Calculated properties

CdZnSe2 [Pmn21] / PET-MAD-S 1.6 (machine-learned potential) / cell volume V 204.7 Å³ / number of formula units Z 2 / volume per atom 25.59 Å³